Within r2SCAN+rVV10, ZrS2 [R-3m, No. 166] is found to have a principal component of the electric field gradient at the zirconium site of -0.47 ×10²¹ V/m², an asymmetry parameter of the electric field gradient at Zr of 0.00, a Zr quadrupolar coupling constant C_Q (absolute value) of 1.98 MHz and a highest-frequency Zr NQR line of 0.595 MHz. Within DFT-r2SCAN, Na3SbS3 [P213, No. 198] is found to have a principal component of the electric field gradient at the antimony site of -24.6 ×10²¹ V/m², an asymmetry parameter of the electric field gradient at Sb of 0.00, a Sb quadrupolar coupling constant C_Q (absolute value) of 323 MHz, a highest-frequency Sb NQR line of 97.0 MHz, a principal component of the electric field gradient at the sulfur site of 12.9 ×10²¹ V/m² and an asymmetry parameter of the electric field gradient at S of 0.10. CaPtGaSn [C2/m, No. 12] was studied in DFT-r2SCAN, where its principal component of the electric field gradient at the calcium site equals -2.57 ×10²¹ V/m², its asymmetry parameter of the electric field gradient at Ca equals 0.97, its Ca quadrupolar coupling constant C_Q (absolute value) equals 2.54 MHz, its highest-frequency Ca NQR line equals 0.489 MHz, its principal component of the electric field gradient at the gallium site equals 5.02 ×10²¹ V/m² and its asymmetry parameter of the electric field gradient at Ga equals 0.44. Ag2MgSiS4 [I-42m, No. 121] was studied in DFT-r2SCAN, where its principal component of the electric field gradient at the silicon site equals 0.22 ×10²¹ V/m², its asymmetry parameter of the electric field gradient at Si equals 0.00, its principal component of the electric field gradient at the sulfur site equals 10.9 ×10²¹ V/m², its asymmetry parameter of the electric field gradient at S equals 0.18, its S quadrupolar coupling constant C_Q (absolute value) equals 18.3 MHz and its highest-frequency S NQR line equals 9.20 MHz. YScIr [C2/m, No. 12] was studied in DFT-r2SCAN, where its principal component of the electric field gradient at the yttrium site equals -3.18 ×10²¹ V/m², its asymmetry parameter of the electric field gradient at Y equals 0.81, its principal component of the electric field gradient at the scandium site equals -1.53 ×10²¹ V/m², its asymmetry parameter of the electric field gradient at Sc equals 0.61, its Sc quadrupolar coupling constant C_Q (absolute value) equals 8.15 MHz and its highest-frequency Sc NQR line equals 1.68 MHz. V4Ru5Ga [P4/mmm, No. 123] was studied in DFT-r2SCAN, where its principal component of the electric field gradient at the gallium site equals -3.18 ×10²¹ V/m², its asymmetry parameter of the electric field gradient at Ga equals 0.00, its Ga quadrupolar coupling constant C_Q (absolute value) equals 13.2 MHz and its highest-frequency Ga NQR line equals 6.58 MHz. Ta5Al3C [P63/mcm] was studied in DFT-r2SCAN, where its principal component of the electric field gradient at the aluminum site equals -2.63 ×10²¹ V/m², its asymmetry parameter of the electric field gradient at Al equals 0.71, its Al quadrupolar coupling constant C_Q (absolute value) equals 9.31 MHz, its highest-frequency Al NQR line equals 2.59 MHz, its principal component of the electric field gradient at the carbon site equals -0.58 ×10²¹ V/m² and its asymmetry parameter of the electric field gradient at C equals 0.00. Within r2SCAN+rVV10, C4H9ClO2S [P21/c, No. 14] is found to have a principal component of the electric field gradient at the sulfur site of -18.8 ×10²¹ V/m², an asymmetry parameter of the electric field gradient at S of 0.08, a S quadrupolar coupling constant C_Q (absolute value) of 31.6 MHz, a highest-frequency S NQR line of 15.8 MHz, a principal component of the electric field gradient at the chlorine site of 3.71 ×10²¹ V/m² and an asymmetry parameter of the electric field gradient at Cl of 0.30. Tl3Fe2S4 [Pnma, No. 62] was studied in DFT-r2SCAN, where its principal component of the electric field gradient at the iron site equals 7.49 ×10²¹ V/m² and its asymmetry parameter of the electric field gradient at Fe equals 0.54. Ca3SnI8 [R-3m, No. 166] was studied in r2SCAN+rVV10, where its principal component of the electric field gradient at the tin site equals 0.65 ×10²¹ V/m² and its asymmetry parameter of the electric field gradient at Sn equals 0.00. EuAuP [P63/mmc, No. 194] was studied in DFT-r2SCAN, where its principal component of the electric field gradient at the europium site equals -1.72 ×10²¹ V/m², its asymmetry parameter of the electric field gradient at Eu equals 0.00, its Eu quadrupolar coupling constant C_Q (absolute value) equals 37.7 MHz, its highest-frequency Eu NQR line equals 11.3 MHz, its principal component of the electric field gradient at the phosphorus site equals -6.37 ×10²¹ V/m² and its asymmetry parameter of the electric field gradient at P equals 0.00. C28H32MnN10O8 [P-1, No. 2] was studied in r2SCAN+rVV10, where its principal component of the electric field gradient at the manganese site equals 2.18 ×10²¹ V/m², its asymmetry parameter of the electric field gradient at Mn equals 0.20, its Mn quadrupolar coupling constant C_Q (absolute value) equals 17.4 MHz and its highest-frequency Mn NQR line equals 5.19 MHz. Within DFT-r2SCAN, Zr4C2BiAs [P-6m2, No. 187] is found to have a principal component of the electric field gradient at the carbon site of 0.16 ×10²¹ V/m², an asymmetry parameter of the electric field gradient at C of 0.00, a principal component of the electric field gradient at the bismuth site of -61.1 ×10²¹ V/m², an asymmetry parameter of the electric field gradient at Bi of 0.00, a Bi quadrupolar coupling constant C_Q (absolute value) of 623 MHz and a highest-frequency Bi NQR line of 104 MHz. SrY4Se6 [Cmcm] was studied in r2SCAN+rVV10, where its principal component of the electric field gradient at the strontium site equals 5.95 ×10²¹ V/m², its asymmetry parameter of the electric field gradient at Sr equals 0.35, its Sr quadrupolar coupling constant C_Q (absolute value) equals 43.9 MHz and its highest-frequency Sr NQR line equals 7.24 MHz. Ni4Si [I4/m, No. 87] was studied in DFT-r2SCAN, where its principal component of the electric field gradient at the nickel site equals 2.42 ×10²¹ V/m², its asymmetry parameter of the electric field gradient at Ni equals 0.94, its Ni quadrupolar coupling constant C_Q (absolute value) equals 9.49 MHz, its highest-frequency Ni NQR line equals 5.39 MHz, its principal component of the electric field gradient at the silicon site equals 0.39 ×10²¹ V/m² and its asymmetry parameter of the electric field gradient at Si equals 0.00. Within r2SCAN+rVV10, ordered MgTe0.75Se0.25 [P-4m2, No. 115] is found to have a principal component of the electric field gradient at the selenium site of -6.03 ×10²¹ V/m² and an asymmetry parameter of the electric field gradient at Se of 0.00. BaAu2SnGe [P4/nmm, No. 129] was studied in DFT-r2SCAN, where its principal component of the electric field gradient at the germanium site equals -7.68 ×10²¹ V/m², its asymmetry parameter of the electric field gradient at Ge equals 0.00, its Ge quadrupolar coupling constant C_Q (absolute value) equals 36.4 MHz and its highest-frequency Ge NQR line equals 6.07 MHz. Within r2SCAN+rVV10, Cs2TcI4Br2 [C2/m] is found to have a principal component of the electric field gradient at the bromine site of 31.5 ×10²¹ V/m², an asymmetry parameter of the electric field gradient at Br of 0.09, a Br quadrupolar coupling constant C_Q (absolute value) of 235 MHz and a highest-frequency Br NQR line of 118 MHz. MgPdAs [P4/nmm, No. 129] was studied in DFT-r2SCAN, where its principal component of the electric field gradient at the magnesium site equals -1.03 ×10²¹ V/m², its asymmetry parameter of the electric field gradient at Mg equals 0.00, its Mg quadrupolar coupling constant C_Q (absolute value) equals 4.97 MHz, its highest-frequency Mg NQR line equals 1.49 MHz, its principal component of the electric field gradient at the arsenic site equals -7.51 ×10²¹ V/m² and its asymmetry parameter of the electric field gradient at As equals 0.00. Within r2SCAN+rVV10, Ba6Sb2AsN [P21/c, No. 14] is found to have a principal component of the electric field gradient at the antimony site of -4.18 ×10²¹ V/m², an asymmetry parameter of the electric field gradient at Sb of 0.68, a Sb quadrupolar coupling constant C_Q (absolute value) of 54.9 MHz, a highest-frequency Sb NQR line of 15.3 MHz, a principal component of the electric field gradient at the arsenic site of 3.01 ×10²¹ V/m² and an asymmetry parameter of the electric field gradient at As of 0.56. Within r2SCAN+rVV10, FrCu2ICl2 [P21/m, No. 11] is found to have a principal component of the electric field gradient at the francium site of -5.53 ×10²¹ V/m², an asymmetry parameter of the electric field gradient at Fr of 0.89, a principal component of the electric field gradient at the copper site of 2.62 ×10²¹ V/m², an asymmetry parameter of the electric field gradient at Cu of 0.95, a Cu quadrupolar coupling constant C_Q (absolute value) of 13.9 MHz and a highest-frequency Cu NQR line of 7.96 MHz. FeCo3Sb12 [R-3, No. 148] was studied in DFT-r2SCAN, where its principal component of the electric field gradient at the iron site equals 6.59 ×10²¹ V/m², its asymmetry parameter of the electric field gradient at Fe equals 0.00, its principal component of the electric field gradient at the cobalt site equals -1.46 ×10²¹ V/m², its asymmetry parameter of the electric field gradient at Co equals 0.42, its Co quadrupolar coupling constant C_Q (absolute value) equals 14.8 MHz and its highest-frequency Co NQR line equals 3.12 MHz. CeRhAsN [P4/nmm] was studied in DFT-r2SCAN, where its principal component of the electric field gradient at the nitrogen site equals 0.74 ×10²¹ V/m², its asymmetry parameter of the electric field gradient at N equals 0.00, its N quadrupolar coupling constant C_Q (absolute value) equals 0.367 MHz and its highest-frequency N NQR line equals 0.275 MHz. Within r2SCAN+rVV10, La2CuSb4 [P-4m2, No. 115] is found to have a principal component of the electric field gradient at the lanthanum site of -2.41 ×10²¹ V/m², an asymmetry parameter of the electric field gradient at La of 0.59, a La quadrupolar coupling constant C_Q (absolute value) of 12.0 MHz, a highest-frequency La NQR line of 2.48 MHz, a principal component of the electric field gradient at the copper site of 0.79 ×10²¹ V/m² and an asymmetry parameter of the electric field gradient at Cu of 0.00. Ta2TeSe2 [P21/m, No. 11] was studied in DFT-r2SCAN, where its principal component of the electric field gradient at the tellurium site equals -3.62 ×10²¹ V/m² and its asymmetry parameter of the electric field gradient at Te equals 0.76. Within r2SCAN+U, CaMnP2O7 [P-1, No. 2] is found to have a principal component of the electric field gradient at the calcium site of 2.89 ×10²¹ V/m², an asymmetry parameter of the electric field gradient at Ca of 0.47, a Ca quadrupolar coupling constant C_Q (absolute value) of 2.85 MHz, a highest-frequency Ca NQR line of 0.597 MHz, a principal component of the electric field gradient at the manganese site of -1.80 ×10²¹ V/m² and an asymmetry parameter of the electric field gradient at Mn of 0.26. C28H28CuN14 [P-1, No. 2] was studied in r2SCAN+rVV10, where its principal component of the electric field gradient at the copper site equals -11.1 ×10²¹ V/m², its asymmetry parameter of the electric field gradient at Cu equals 0.03, its Cu quadrupolar coupling constant C_Q (absolute value) equals 58.9 MHz and its highest-frequency Cu NQR line equals 29.5 MHz. Ba2Zn7In [P-4m2, No. 115] was studied in DFT-r2SCAN, where its principal component of the electric field gradient at the barium site equals -0.88 ×10²¹ V/m², its asymmetry parameter of the electric field gradient at Ba equals 0.07, its Ba quadrupolar coupling constant C_Q (absolute value) equals 5.04 MHz, its highest-frequency Ba NQR line equals 2.52 MHz, its principal component of the electric field gradient at the indium site equals -7.18 ×10²¹ V/m² and its asymmetry parameter of the electric field gradient at In equals 0.00. Within r2SCAN+rVV10, ScBr2Cl [C2/m] is found to have a principal component of the electric field gradient at the scandium site of 0.40 ×10²¹ V/m², an asymmetry parameter of the electric field gradient at Sc of 0.68, a Sc quadrupolar coupling constant C_Q (absolute value) of 2.12 MHz, a highest-frequency Sc NQR line of 0.431 MHz, a principal component of the electric field gradient at the bromine site of -12.7 ×10²¹ V/m² and an asymmetry parameter of the electric field gradient at Br of 0.18. La2CoB10 [Pbam, No. 55] was studied in DFT-r2SCAN, where its principal component of the electric field gradient at the lanthanum site equals 5.74 ×10²¹ V/m², its asymmetry parameter of the electric field gradient at La equals 0.32, its La quadrupolar coupling constant C_Q (absolute value) equals 28.6 MHz, its highest-frequency La NQR line equals 6.06 MHz, its principal component of the electric field gradient at the cobalt site equals 6.11 ×10²¹ V/m² and its asymmetry parameter of the electric field gradient at Co equals 0.29. Al2SbTe4 [P4/nnc] was studied in r2SCAN+rVV10, where its principal component of the electric field gradient at the antimony site equals -23.9 ×10²¹ V/m², its asymmetry parameter of the electric field gradient at Sb equals 0.00, its Sb quadrupolar coupling constant C_Q (absolute value) equals 314 MHz, its highest-frequency Sb NQR line equals 94.2 MHz, its principal component of the electric field gradient at the tellurium site equals -12.8 ×10²¹ V/m² and its asymmetry parameter of the electric field gradient at Te equals 0.40. Within DFT-r2SCAN, MgFe5Rh6 [Immm] is found to have a principal component of the electric field gradient at the magnesium site of -0.12 ×10²¹ V/m², an asymmetry parameter of the electric field gradient at Mg of 0.32, a Mg quadrupolar coupling constant C_Q (absolute value) of 0.563 MHz and a highest-frequency Mg NQR line of 0.166 MHz.